Computed values

formula	symmetry	method	result
HfZrTiAl	I-4m2	r2SCAN meta-GGA	Al 3p PDOS per atom integrated over occupied states 2.4; DOS-weighted average of E − E_F over occupied Al 3p states -2.44 eV
Sc2Zr8O19	P-4m2	r2SCAN meta-GGA	Sc 3d PDOS per atom integrated over occupied states 1.2; centroid of the occupied Sc 3d PDOS (E_VBM = 0) -2.91 eV; Zr 4d PDOS per atom integrated over occupied states 1.7; centroid of the occupied Zr 4d PDOS (E_VBM = 0) -3.70 eV; O 2p PDOS per atom integrated over occupied states 4.9; centroid of the occupied O 2p PDOS (E_VBM = 0) -2.61 eV
Pd8CuIn2	C2/m	r2SCAN meta-GGA	In 5p PDOS per atom integrated over occupied states 1.9; DOS-weighted average of E − E_F over occupied In 5p states -3.80 eV
C2H8Br3CdN	P21/c	r²SCAN+rVV10	N 2p PDOS per atom integrated over occupied states 3.5; centroid of the occupied N 2p PDOS (E_VBM = 0) -7.45 eV; H 1s PDOS per atom integrated over occupied states 0.6; centroid of the occupied H 1s PDOS (E_VBM = 0) -5.52 eV; Cd 4d PDOS per atom integrated over occupied states 10; centroid of the occupied Cd 4d PDOS (E_VBM = 0) -6.96 eV